1. C2GaMo2Zr [P63/mmc]: DFT-r2SCAN magnetic moment 0.00 μB/formula unit
2. NbO6RuSr2 [P4/mmm]: PBEsol+U total spin moment per formula unit 0.73 μB
3. Cu3F5O [P1]: DFT-r2SCAN net moment per formula unit 1.00 μB
4. MgCo [P4/mmm]: DFT-PBEsol total magnetic moment per formula unit 1.00 μB
5. CaIn2GeN4 [I-42m]: DFT-r2SCAN total spin moment per formula unit 0.00 μB
6. Zr2RhCu [P21/m]: DFT-r2SCAN magnetic moment per formula unit 0.00 μB
7. FeNiO4Zn [Imma]: DFT-r2SCAN (remark: another spin order may be lower) net magnetic moment 1.20 μB per formula unit
8. Fe3Co2Pd [P-3m1]: DFT-PBE (remark: another spin order may be lower) magnetic moment 12.37 μB per formula unit